Simulation summary

compound; space group; theory; absorption of a small sphere in water (400 to 700 nm) [μm²/μm³]; absorption of a small sphere in water (700 to 1350 nm) [μm²/μm³]
In4Sr3; Immm; r²SCAN; 26; 6.0
Al2Pt3NiY2; P3m1; r²SCAN; 23; 5.7
NiYSi3; Cmmm; r²SCAN; 12; 5.4
In2Mg4Ba; P42/mnm; r²SCAN; 15; 4.2
PtIrVTa; Pmmm; r²SCAN; 9.3; 4.5
InMg5Sr6; Cmmm; r²SCAN; 34; 8.9
Bi4PtPd2; C2/m; r²SCAN+rVV10; 16; 3.2
RuMn5V4; P4/mmm; r²SCAN; 8.8; 5.2
ZnY8P3Te4; R-3m; r²SCAN+rVV10; 13; 14
NdRh3B2; P6/mmm; r²SCAN; 17; 3.9
Al5IrY; P4/mmm; r²SCAN; 17; 5.9
VW4Cr3; P4/mmm; r²SCAN; 8.9; 3.9